Formula	Symmetry	Functional	Result
Sc3AlN4	Pm-3m, no. 221	PET-MAD-S 1.6 (machine-learned potential)	cell volume V 85.24 Å³; number of atoms in the cell 8
K4ZnCSe	R3m, no. 160	PET-OMat-S (machine-learned potential)	cell volume V (hexagonal axes, Z = 3) 680.7 Å³
Ti2Fe2Pt2GaAl	P-4m2, no. 115	r²SCAN	cell volume V (8 atoms) 111.6 Å³
Y4Ti4Pb3Ge	I4mm, no. 107	PET-OMat-S (machine-learned potential)	cell volume V (Z = 2) 577.5 Å³
BaGeSi	P2_1/m, no. 11	r²SCAN	cell volume V (24 atoms) 721.4 Å³
AgBiF4	P4/mmm, no. 123	r²SCAN0	cell volume V (Z = 1) 90.24 Å³; volume per atom 15.04 Å³
TaPd	P4/nmm	PBEsol	cell volume V 64.44 Å³; number of atoms in the cell 4
PbGeTe6	P4/mmm	PBEsol	cell volume V 242.9 Å³; number of atoms in the cell 8
Ba3BAs3	P6_3/m, no. 176	r²SCAN+rVV10	cell volume V (14 atoms) 467.3 Å³
Al3PAs2	Imm2, no. 44	PET-OMat-S (machine-learned potential)	cell volume V 271.2 Å³; number of formula units Z 2; volume per atom 22.60 Å³
Ta2Ti3Nb4	Fmmm, no. 69	r²SCAN+D3(BJ)	cell volume V (Z = 4) 624.9 Å³
AcIBrF	R3m, no. 160	r²SCAN+rVV10	cell volume V (hexagonal axes, 12 atoms) 374.0 Å³